Computed values

| formula | space group | functional | result |
|---|---|---|---|
| BiYLaSe | #8 | PET-MAD-S 1.6 (machine-learned potential) | highest zone-center phonon frequency of the computed cell 152.9 cm-1 |
| Sn$_{4}$SrSe$_{2}$S$_{3}$ | #44 | GGA-PBEsol | highest zone-center phonon frequency of the computed cell 223.5 cm-1 |
| ordered In$_{0.75}$Al$_{0.25}$As$_{0.75}$P$_{0.25}$ | #25 | PET-OMAD-S (machine-learned potential) | highest zone-center phonon frequency of the computed cell 371.9 cm-1; excess enthalpy over a mechanical mixture of Pmm2 In$_{3}$AlP$_{4}$ and Pmm2 In$_{3}$AlAs$_{4}$ 1.099 meV atom⁻¹ |
| Cd$_{2}$SO | #115 | GGA-PBEsol | highest zone-center phonon frequency of the computed cell 399.9 cm-1 |